Within HISS, tetragonal RuGe2 in #140 is found to have a unit cell volume (Z = 4) of 180.3 Å³ and a volume per atom of 15.02 Å³.

Within r²SCAN+rVV10, Li6I5Br in C2/m is found to have a conventional cell volume (Z = 2) of 612.5 Å³ and a volume per atom of 25.52 Å³.

Within SevenNet-l3i5 (machine-learned potential), rhombohedral Sn3CuPd2 in #167 is found to have a volume of the conventional unit cell (hexagonal axes) of 731.0 Å³ and a number of atoms in the cell of 36.

elpasolite cesium sodium yttrium fluoride in #225 was studied in r2SCAN, where its cell volume V (40 atoms) equals 734.7 Å³.

Within LDA, tetragonal KPbSb in #129 is found to have a unit cell volume of 214.5 Å³ and a number of formula units Z of 2.

rhombohedral Sc3In2AgSe8 in #160 was studied in PBEsol, where its conventional cell volume (hexagonal axes) equals 1049 Å³ and its number of formula units Z equals 3.

Within BEEF-vdW, fluorite-type PtSn2 in #225 is found to have a unit cell volume (Z = 4) of 287.5 Å³.

Within revPBE, monoclinic NaB3O5 (sodium triborate) in #14 is found to have a volume of the conventional unit cell (Z = 12) of 1308 Å³.